Calculated properties

Within r2SCAN meta-GGA, Ag3SO4F [#215] is found to have a conventional cell volume (9 atoms) of 124.6 Å³. Co3NiSi8 [#221] was studied in DFT (PBE), where its conventional cell volume (Z = 1) equals 154.8 Å³. RuPd2Ni3GeSi2 [#38] was studied in r2SCAN meta-GGA, where its conventional cell volume (Z = 2) equals 226.9 Å³ and its volume per atom equals 12.60 Å³. Within r2SCAN meta-GGA, LuCo2As2 [#139] is found to have a conventional cell volume (Z = 2) of 152.2 Å³. Within r2SCAN+U, MnIn2F8 [#12] is found to have a conventional cell volume of 295.9 Å³, a number of formula units Z of 2 and a volume per atom of 13.45 Å³. LaY2Fe4Rh2GeSi5 [#63] was studied in r2SCAN meta-GGA, where its conventional cell volume equals 995.4 Å³, its number of atoms in the cell equals 60 and its volume per atom equals 16.59 Å³. Within r2SCAN+rVV10, Na2BaPdV2O8 [#2] is found to have a conventional cell volume of 195.9 Å³ and a number of formula units Z of 1. InGa2AlSb4 [Pmm2] was studied in vdW-DF3-opt2, where its conventional cell volume equals 246.3 Å³ and its number of formula units Z equals 1. Within r2SCAN meta-GGA, LaCo3Ga2 [#191] is found to have a conventional cell volume (6 atoms) of 94.86 Å³. Within r2SCAN meta-GGA, ordered CuAlTe1.5Se0.5 [#5] is found to have a conventional cell volume of 413.1 Å³ and a number of atoms in the cell of 16. Within DFT-LDA, ZrO2 [P42/nmc] is found to have a conventional cell volume of 64.12 Å³, a number of atoms in the cell of 6 and a volume per atom of 10.69 Å³. Within r2SCAN meta-GGA, Pb15Zr16VO48 [#1] is found to have a conventional cell volume (Z = 1) of 1162 Å³. LaAg6Zn2In4 [#72] was studied in r2SCAN meta-GGA, where its conventional cell volume (52 atoms) equals 1075 Å³ and its volume per atom equals 20.67 Å³. W(AsO3)(AsO4) [#5] was studied in r2SCANh, where its conventional cell volume equals 583.6 Å³ and its number of formula units Z equals 4. chalcopyrite BeGeP2 was studied in SCAN, where its conventional cell volume (Z = 4) equals 279.7 Å³. Pt2CuAg5 [#139] was studied in r2SCAN+D3(BJ)-ATM+SOC, where its conventional cell volume equals 252.9 Å³ and its number of atoms in the cell equals 16. Within r2SCAN+rVV10, Zn2GeO4 [Pnma] is found to have a conventional cell volume of 359.2 Å³ and a number of atoms in the cell of 28. Within r2SCAN+rVV10, Cs2Hg6S7 [#102] is found to have a conventional cell volume of 818.7 Å³ and a number of atoms in the cell of 30. NaIn2Ga [#123] was studied in DFT (PBEsol), where its conventional cell volume (Z = 1) equals 90.72 Å³ and its volume per atom equals 22.68 Å³. Within r2SCAN+U, Mn2FeMoO6 [#1] is found to have a conventional cell volume of 110.3 Å³, a number of formula units Z of 1 and a volume per atom of 11.03 Å³. chalcopyrite silver aluminum selenide [#122] was studied in r2SCANh, where its conventional cell volume (Z = 4) equals 393.1 Å³. Within r2SCAN meta-GGA, BiVO4 [C2/m] is found to have a conventional cell volume of 757.5 Å³, a number of atoms in the cell of 48 and a volume per atom of 15.78 Å³. Within DFT (PBEsol), SrPd2PAs [#99] is found to have a conventional cell volume (5 atoms) of 92.96 Å³. Within SevenNet-0 (machine-learned potential), Ag2InGaSe4 [#164] is found to have a conventional cell volume of 211.3 Å³ and a number of formula units Z of 1. HfPtSe3Te [#156] was studied in r2SCAN+D3(BJ), where its conventional cell volume equals 149.7 Å³ and its number of formula units Z equals 1. Within r2SCAN meta-GGA, americium oxychloride [#129] is found to have a conventional cell volume (6 atoms) of 108.8 Å³. Sr4OI6 [#186] was studied in r2SCAN+rVV10, where its conventional cell volume equals 765.2 Å³, its number of atoms in the cell equals 22 and its volume per atom equals 34.78 Å³. Within optB86b-vdW, Mn3Co3GaSn [#99] is found to have a conventional cell volume (Z = 1) of 100.4 Å³. LuBiF6 [#149] was studied in HSE06 hybrid DFT, where its conventional cell volume equals 147.8 Å³, its number of formula units Z equals 1 and its volume per atom equals 18.48 Å³. L12 ZrIr3 [#221] was studied in r2SCAN meta-GGA, where its conventional cell volume (4 atoms) equals 61.88 Å³. Within Stillinger-Weber (force field), ordered Cd0.5Zn0.5Se [#156] is found to have a conventional cell volume of 100.3 Å³ and a number of atoms in the cell of 4. Within r2SCAN+rVV10, lutetium oxyhydroxide [#31] is found to have a conventional cell volume (8 atoms) of 85.92 Å³.